DFT results

formula & space group & method & result \\
\hline
Ni$_3$Sn$_4$ & R$\bar{3}$m & r2SCAN & ħω_p,a 6.9 eV; ħω_p,c 4.6 eV \\
MgMnF6 & R-3 & r2SCAN+U & net spin moment 0.38 μ_B/atom \\